With r2SCAN+rVV10, we obtain for TiTeSe4 (C2/m) an electron mass (along b) of 0.27 m_e, an electron mass (at 8° from c) of 1.7 m_e and an electron mass (at 8° from the normal to the bc plane) of 4.6 m_e.

With r2SCAN+rVV10, we obtain for K3GdAs2S8 (C2/c) an electron mass (at 31° from the normal to the ab plane) of 0.81 m_e, an electron mass (at 31° from a) of 1.1 m_e and an electron mass (along b) of 1.6 m_e.

Calculations on Tl2BiAsTe4 (P2/m) with r2SCAN+rVV10 yield an electron mass (along b) of 0.10 m_e, an electron mass (at 17° from [101]) of 0.13 m_e and an electron mass (at 12° from [10−1]) of 0.20 m_e.

Calculations on Sr5FeTi4O15 (C2/m) with r2SCAN+U yield an electron mass (at 15° from a) of 3.7 m_e, an electron mass (along b) of 24 m_e and an electron mass (at 15° from the normal to the ab plane) of 24 m_e.

Calculations on CaZn2Br6·6H2O (C2/m) with r2SCAN+rVV10 yield an electron mass (along b) of 0.39 m_e, an electron mass (along [101]) of 0.39 m_e and an electron mass (at 2° from [10−1]) of 0.44 m_e.

With r²SCAN, we obtain for K2Cd2O3 (P21/c) an electron mass (along b) of 0.24 m_e, an electron mass (at 13° from a) of 0.26 m_e and an electron mass (at 13° from the normal to the ab plane) of 0.30 m_e.

With r2SCAN+rVV10, we obtain for KGaZrCl6 (P42nm) an electron mass (in the ab plane) of 9.8 m_e and an electron mass (along c) of 6.2 m_e.

Calculations on Sr2AlSbS5 (Cmc21) with r²SCAN yield an electron mass (along a) of 0.25 m_e, an electron mass (along b) of 4.5 m_e and an electron mass (along c) of 6.0 m_e.

With r²SCAN, we obtain for ScNbSi2O8 (I-4m2) an electron mass (in the ab plane) of 2.1 m_e and an electron mass (along c) of 4.9 m_e.

Calculations on LiTi2I6 (P-1) with r2SCAN+U+rVV10 yield an electron mass (along [110]) of 11 m_e.

With r²SCAN, we obtain for DyMoB4 (Pbam) an electron mass (along a) of 0.44 m_e, an electron mass (along c) of 0.45 m_e and an electron mass (along b) of 0.91 m_e.